Simulation summary

formula & theory & conventional cell volume [Å³] & number of atoms in the cell \\
\hline
tetragonal HfO$_{2}$ & DFT-PBE & 68.01 & 6 \\